Simulation summary

## Cs2RbScF6 (space group Fm-3m), (110) surface plane, t_film = 9.9 Å
PBEsol results
surface ionization energy: 7.2 eV

## L-LiTa3O8, (001) surface plane
r²SCAN results
surface ionization energy: 8.9 eV

## CsLiPbSe2 (space group C2/m), (100) surface plane, t_film = 7.6 Å
PBEsol results
surface ionization energy: 4.3 eV

## CaCrP2O7 (space group P-1), (101) surface plane, top layer 2 O, then Cr, from the bulk band edges
HSE06 results
surface ionization energy: 6.3 eV

## LuInO3 (space group Pnma), (100) surface, 11.4 Å film
HSE06 results
surface ionization energy: 6.8 eV

## Ba8Al10O5(BO3)12 (space group P-1), (101) surface plane, top layer 2 Al (out of Al2O3B3), then 2 O (out of O3B), 2 O, OB (out of O3B), O3B3 (out of Al2O3B3) and O, from the bulk band edges
HSE06 results
surface ionization energy: 8.0 eV

## TlBaVO4 (space group Pnma), (100) surface, ending in Tl over 3 O (out of VO3), V (out of VO3) and Ba2O2, from the bulk band edges
HSE06 results
surface ionization energy: 6.9 eV

## YInI6 (space group C2), sheet, 3 layers
r²SCAN+D3(BJ) results
surface ionization energy: 6.7 eV

## CaHfSi2O7 (space group C2), (001) surface plane, top layer half a layer of O, then Si, from the bulk band edges
HSE06 results
surface ionization energy: 11.4 eV

## Li2AgF4 (space group C2/c), (001) surface plane
r²SCAN results
surface ionization energy: 7.4 eV

## clinopyroxene CaZnGe2O6 (space group C2/c), (010) surface plane, top layer 2 O, then Ca, from the bulk band edges
HSE06 results
surface ionization energy: 8.2 eV

## C22H18CuLu2N2O18 (space group P-1), (01-2) surface plane, top layer 2 H, then H (out of HO), half a layer of C, O (out of HO), O and C3H, from the bulk band edges
r²SCAN+rVV10 results
surface ionization energy: 5.6 eV

## Ga4SnSb2Se (space group I-42m), (001) surface plane, top layer half a layer of Sb, then 2 Ga, from the bulk band edges
HSE06 results
surface ionization energy: 4.9 eV

## AgScP2Se6 (space group P-31c), (0001) surface plane, top layer 3 Se, then P, from the bulk band edges
r²SCAN+rVV10 results
surface ionization energy: 5.8 eV

## GaP2O6F (space group C2/c), (110) surface plane, top layer O, then PO, from the bulk band edges
r²SCAN results
surface ionization energy: 10.6 eV

## tetragonal MgF2, (110) surface plane, top layer F, then Mg2F2, from the bulk band edges
HSE06 results
surface ionization energy: 11.4 eV

## Ba2ScInS5 (space group Cmc21), (010) surface plane, top layer S, then InS, from the bulk band edges
r²SCAN+rVV10 results
surface ionization energy: 6.2 eV

## CsBi2Br7 (space group P-1), (011) surface plane, top layer 2 Br, then CsBr, from the bulk band edges
r²SCAN+rVV10 results
surface ionization energy: 6.8 eV

## Ca2BN2Cl (space group Pnma), (001) surface plane, t_film = 13.4 Å
optB88-vdW results
surface ionization energy: 2.7 eV

## Ba8AgBi5 (space group I-4), (100) surface plane, top layer half a layer of AgBi, then 2 Ba, from the bulk band edges
r²SCAN+rVV10 results
surface ionization energy: 3.5 eV

## BaZrO3 (space group I4/mcm), (100) surface plane, top layer O, then BaZrO, from the bulk band edges
HSE06 results
surface ionization energy: 7.0 eV

## ordered Mg0.8Cd0.2Se (space group P3m1), (11-20) surface plane
r²SCAN results
surface ionization energy: 6.2 eV

## Sr5Ga6O14 (space group P21/c), (010) surface plane, top layer half a layer of Sr2Ga2O4, then O, from the bulk band edges
r²SCAN results
surface ionization energy: 5.9 eV

## Fe2BP3O12 (space group P63/m), (10-12) surface plane, top layer O, then half a layer of O, half a layer of O, half a layer of O, P, P, Fe and 2 O, from the bulk band edges
HSE06 results
surface ionization energy: 10.8 eV

## BaCa2Te3 (space group P-3m1), (10-12) surface plane, top layer Te, then BaCa2Te, from the bulk band edges
r²SCAN+rVV10 results
surface ionization energy: 4.6 eV

## C8H9CoNO6 (space group P-1), (010) surface plane, top layer N, then H, from the bulk band edges
HSE06 results
surface ionization energy: 6.7 eV

## CsCdAs, (100)-oriented film, ca. 9 Å thick, in the ordered crystal's own setting, outermost As sites occupied by Bi
r²SCAN results
ionization potential: 2.8 eV

## BaN6 (space group P21/m), (010) surface plane, t_film = 6.5 Å
HSE06 results
surface ionization energy: 5.9 eV

## InGaS2Se (space group Cm), (010) surface, 5.7 Å film
TM results
surface ionization energy: 6.0 eV

## FeSbS (space group P21/c), (100) surface plane, top layer Sb, then Fe, from the bulk band edges
r²SCAN results
surface ionization energy: 4.9 eV

## MnGa2Se4 (space group P-42m), (110) surface, ending in half a plane of MnSe2 over Se, from the bulk band edges
r²SCAN+rVV10 results
surface ionization energy: 6.1 eV

## CrF3 (space group R-3c), (11-20) surface plane, top layer 2 F, then F, from the bulk band edges
r²SCAN+U results
surface ionization energy: 9.0 eV